{"compound": "triclinic ordered YIn0.75Ga0.25O3", "space_group": "P-1, no. 2", "method": "r²SCAN", "cell volume V [Å³]": 250.1, "number of atoms in the cell": 20}
{"compound": "Cs3MgCo2FeO8", "space_group": "P-4", "method": "HSE", "volume of the unit cell (Z = 1) [Å³]": 290.7}